formula & space group & system & functional & remark & result \\
\hline
Cs2KNaOI2 & Immm & (001) biaxial strain, ε = +2.4% & PBEsol & - & energy relative to the unstrained cell 5.062 meV/atom; mean in-plane stress, positive in tension 0.866 GPa \\
melt-quenched amorphous Si–C (45 at.% Si and 55 at.% C, 2.660 g/cc) & - & - & r²SCAN+rVV10 & a learned potential made the glass; the glass is under strong stress; this method failed its lab check; its conductivities tend to be low & Allen-Feldman thermal conductivity at 300 K 1.39 W/(m K); thermal diffusivity at 300 K 0.675 mm²/s \\
NbMn2P12 & C2/c & - & r²SCAN shifted to the HSE06 gap & - & refractive index at 589 nm (at 8° from c) 4.22; refractive index at 589 nm (along b) 4.29; refractive index at 589 nm (nearly perpendicular to the bc plane) 4.34 \\
CuGePSe & R3m & - & r2SCAN & - & lowest optical phonon at the zone centre (negative if imaginary) 64.27 cm⁻¹ \\
Ra2PuSnO6 & Fm-3m & - & r2SCAN & - & energy above hull 0.0 meV/atom; cohesive energy 5.49 eV/atom; density 9.49 g/cm³; formation energy with spin-orbit coupling -2.863 eV/atom \\
ScPuO5 & C2/c & - & r2SCAN & - & mean electron mass 3.70 electron masses \\
Mg4V2O9 & P-3c1 & - & r2SCAN & - & volume 9.9 Å³ per atom \\
Li2PbSe3 & Imm2 & - & SG4 & without LO-TO splitting & top optical phonon 372 cm⁻¹ \\
wurtzite ZnO & - & Zn vacancy & HSE06 & - & emission width at 300 K (electron capture at charge -1) 0.45 eV \\
PTe2O7 & Pca2_1 & - & r2SCAN & - & volume 13.9 Å³ per atom \\
YAu3Al3 & P21/m & - & r2SCAN & - & states at the Fermi level per eV per atom of its element (Y 4d) 0.69; states at the Fermi level per eV per atom of its element (Au 5d) 0.076; states at the Fermi level per eV per atom of its element (Al 3p) 0.35 \\
CoAu3Al6 & P3m1 & Cu replacing Au (next to 7 Al), 1 out of 12 & r2SCAN & - & lattice constant a 4.228 Å; lattice constant c 10.39 Å; mean distance from the doped site to its 7 nearest neighbours 2.533 Å; change in volume per atom -1.144 % \\
Ag2CdSiTe2Se2 & Fmm2 & - & HSE06 + SOC & - & undoped Seebeck coefficient with scattering by density of states (600 K) -755 μV/K; undoped Seebeck coefficient with scattering by density of states (900 K) -494 μV/K \\
Fe5Ir7 & Cmmm & - & PBEsol & not the ground state & bulk modulus 279 GPa \\
SnPbMg2Se2Te2 & P3m1 & (0001) biaxial strain, ε = -1% & PBEsol & doubtful & mean electron mass 0.40 electron masses \\
KNbSe2 & Cm & (010) surface & r²SCAN+rVV10 & - & surface ionization energy 3.37 eV \\
Na2AlF5 & P4/mmm & - & PBEsol & doubtful & hole mass (harmonic mean over directions) 3.179 m_e \\
CaYPt2 & P4/mmm & neutral Y-on-Pt antisite, 32-atom cell, from the pure elements & r²SCAN+SOC & doubtful: it includes the strain energy of another functional's geometry & defect formation energy 2.78 eV \\
Bi2Te2Se(0001) [R-3m] on top of HfS2(0001) [P-3m1] & - & - & r²SCAN+rVV10 with HSE06 band edges & - & valence offset (film less substrate) 1.31 eV; conduction offset (film less substrate) -0.240 eV \\
AsCl5 & P2_1/c & with the lattice vectors of SbCl5 & LC-ωPBE & - & computed smallest direct gap 8.155 eV \\
Cs3As & P63cm & - & r²SCAN+rVV10 & - & mean Bader basin volume (Cs) 42.0 Å³; mean Bader basin volume (As) 55.7 Å³ \\
Hf6N5 & C2/m & (001) surface, ending in half a plane of N over 3 Hf & r2SCAN & - & tensile surface stress averaged over directions 1.0 N/m \\
Zr5Al11 & P4mm & - & r2SCAN & - & interband ε2 (0.5 eV) 48; interband ε2 (0.75 eV) 41; interband ε2 (1 eV) 37; interband ε2 (1.25 eV) 28; interband ε2 (1.5 eV) 26; interband ε2 (2 eV) 27 \\
Sn3Sb4 & R-3m & - & r²SCAN+rVV10 & - & bulk modulus 44 GPa \\
CuAl3As2Se2 & P-4m2 & N replacing Se & r²SCAN with HSE06 band edges & further charges may be stable & zero phonon line (electron capture at charge 0) 1.45 eV; relaxation energy (electron capture at charge 0) 0.10 eV; emission peak if radiative (electron capture at charge 0) 1.34 eV; emission width at 300 K (electron capture at charge 0) 0.17 eV \\
A15 Ta3Au & Pm-3n & (111) biaxial strain, ε = -3% & PET-OMat-S (machine-learned potential) & - & energy relative to the unstrained cell 15.04 meV/atom; mean in-plane stress, positive in tension -5.188 GPa \\
PdSSe & Pbca & random alloy & HSE06 & - & gaps to the conduction edge at other points (near k = (0.29, 0.36, 0)) 0.95 eV \\
Sr5Bi3 & P6_3/mcm & - & r²SCAN+rVV10 & - & log moment slope with log volume -0.15; hydrostatic bulk modulus 29.5 GPa \\
Y2AuGa & P2_1/m & - & r2SCAN & - & reflectance (450 nm) 42 %; reflectance (550 nm) 55 %; reflectance (633 nm) 56 %; reflectance (650 nm) 56 % \\
Pd2AuGa4 & C2/m & - & r2SCAN & - & states at the Fermi level 0.32 per eV per atom \\
ScZrCS & P-3m1 & - & r2SCAN & - & field gradient Vzz (Sc) 0.58 ×10²¹ V/m²; field gradient's asymmetry (Sc) 0.00; quadrupole coupling size (Sc) 3.10 MHz; highest NQR line (Sc) 0.665 MHz; field gradient Vzz (Zr) 0.19 ×10²¹ V/m²; field gradient's asymmetry (Zr) 0.00 \\
ordered LaCl1.5I1.5 & P-6 & - & r2SCAN & - & lowest optical phonon at the zone centre (negative if imaginary) 61.62 cm⁻¹; mean electronic relative permittivity 4.445; long-wavelength refractive index (mean over directions) 2.108; birefringence (extraordinary less ordinary index) 0.062 \\